DFT results

| crystal | symmetry | system | functional | remark | result |
|---|---|---|---|---|---|
| cubic scandium oxide | No. 206 | complex formed by substitutional nitrogen on the oxygen site and substitutional magnesium on the scandium site | PBE0 | Mg_Sc–N_O(+4) can rearrange into a lower defect; the host may rearrange around Mg_Sc–N_O(+4) | transition level above valence band (+4/+3) 0.98 eV |
| anatase (titanium dioxide) | - | complex formed by a titanium vacancy defect and substitutional niobium on the titanium site | DFT-HSE06 | the host may rearrange around Nb_Ti–v_Ti(+1) | transition level above valence band (+1/-3) 1.79 eV; transition level below conduction band (+1/-3) 1.85 eV |
| rocksalt scandium nitride | - | substitutional sulfur on the nitrogen site | r²SCAN with HSE06 band edges | further charges may be stable | transition level above valence band (+1/0) 0.92 eV; transition level below conduction band (+1/0) 0.00 eV |
| BiSbTe3 | No. 160 | substitutional lead on the bismuth site | DFT-HSE06 | - | transition level above valence band (0/-1) 0.00 eV; transition level below conduction band (0/-1) 0.64 eV |
| Sr2Zn2As3 | C2/m | As vacancy, site 4i at 0.43 0 0.38 | DD-RSH-CAM | - | transition level above valence band (+1/0) 0.54 eV; transition level below conduction band (+1/0) 0.14 eV; transition level above valence band (0/-1) 0.62 eV; transition level below conduction band (0/-1) 0.06 eV |
| NaCaSiO3(OH) | No. 4 | hydrogen vacancy defect | DD-RSH-CAM | - | transition level above valence band (+1/0) 2.83 eV; transition level below conduction band (+1/0) 5.94 eV; transition level above valence band (0/-1) 3.08 eV; transition level below conduction band (0/-1) 5.69 eV |